Computed values

Formula; Space group; Case; Theory; Remark; Result
Pb2GaNbO6; P4/mmm; -; HSE; -; calculated smallest direct gap 2.203 eV
BiRu2O6; P-31m; (0001) surface; r²SCAN; may be polar; surface energy 0.89 J/m²
FePt2; C2/m; -; BEEF-vdW; -; magnetic moment 1.23 μB per atom
K5Na3Mo4O16; P1; niobium at the molybdenum position, site 1a at 0.01 1.01 0.72; r2SCAN with HSE06 band edges; further charges may be stable; "zero phonon line (electron capture at charge 0) 4.03 eV; relaxation energy (electron capture at charge 0) 1.62 eV; mean phonon energy (electron capture at charge 0) 61 meV; classical barrier to nonradiative capture (electron capture at charge 0) 0.90 eV; emission peak if radiative (electron capture at charge 0) 2.42 eV; emission width at 300 K (electron capture at charge 0) 0.81 eV"